Calculated properties

- PdAsP (C2): QSGW QSGW direct band gap 1.15 eV